compound  symmetry  theory  remark  ΔE$_{mix}$ vs. I4/mmm TiPd$_2$ and I4/mmm HfPd$_2$ [meV/atom]
HfPd$_4$Ti  Cmmm  HSE  doubtful: it includes the strain energy of another functional's geometry  10.43